Simulation summary

Formula  Space group  System  Theory  Remark  Result
Al₃PSb₂  Imm2  -  DFT (PBEsol)  -  lowest optical phonon at the zone centre (negative if imaginary) 61.86 cm⁻¹; mean lattice thermal conductivity at 300 K 29.34 W/(m K); mean lattice thermal conductivity at 300 K with a single isotope of each element 30.04 W/(m K)
ordered CdS₀.₈Se₀.₂  R3m  at a pressure of 4 GPa  Stillinger-Weber (force field)  -  lowest optical phonon at the zone centre (negative if imaginary) 50.84 cm⁻¹
Fe3Ni2  C2/m  -  EAM (force field)  -  lowest optical phonon at the zone centre (negative if imaginary) 93.84 cm⁻¹
Ca3AlO  Pm-3m  +0.5% uniaxial strain along [110]  SOGGA  -  lowest optical phonon at the zone centre (negative if imaginary) 148.4 cm⁻¹
NaInSnF6  P312  -  HSE06 hybrid DFT  -  lowest optical phonon at the zone centre (negative if imaginary) 48.07 cm⁻¹
B₄P₃Sb  P3m1  -  GFN1-xTB (tight binding)  -  lowest optical phonon at the zone centre (negative if imaginary) 88.81 cm⁻¹
ZnAl₄P₄S  R3m  -  r2SCAN meta-GGA  -  lowest optical phonon at the zone centre (negative if imaginary) 64.10 cm⁻¹
NbNi  P4/nmm  -  r2SCAN meta-GGA  -  lowest optical phonon at the zone centre (negative if imaginary) 162.6 cm⁻¹
Au3Cu  I4/mmm  -2.4% biaxial strain in the (100) plane  r2SCAN meta-GGA  -  lowest optical phonon at the zone centre (negative if imaginary) 80.59 cm⁻¹
BaBiAs  P2₁/m  -  SevenNet-0 (machine-learned potential)  doubtful  lowest optical phonon at the zone centre (negative if imaginary) 26.85 cm⁻¹
VNb₂Rh₃  P4/mmm  with the lattice vectors of TaNb₂Rh₃  DFT (PBEsol)  -  lowest optical phonon at the zone centre (negative if imaginary) 73.38 cm⁻¹
RbYIn₂Cl₆  R3  -  SevenNet-0 (machine-learned potential)  -  lowest optical phonon at the zone centre (negative if imaginary) 31.62 cm⁻¹
Heusler ZrPd₂Al  -  +2% isotropic strain within the (001) plane  r2SCAN meta-GGA  -  lowest optical phonon at the zone centre (negative if imaginary) 58.37 cm⁻¹
ordered In₀.₈Ga₀.₂As  Imm2  -  r2SCAN meta-GGA  -  lowest optical phonon at the zone centre (negative if imaginary) 47.63 cm⁻¹
AlC₂  P6/mmm  with the lattice vectors of AlB₂  HISS  -  lowest optical phonon at the zone centre (negative if imaginary) -1325 cm⁻¹
LiNbOsSi  F4̄3m  -  DFT-LDA  -  lowest optical phonon at the zone centre (negative if imaginary) 216.3 cm⁻¹